{"compound": "W2NiBeSi2", "space_group": "Cmcm", "method": "DFT-r2SCAN", "volume of the unit cell (Z = 4) [Å³]": 282.7}
{"compound": "In2NP", "space_group": "Pmn2_1", "method": "DFT (LDA)", "volume of the unit cell [Å³]": 153.9, "number of atoms in the cell": 8}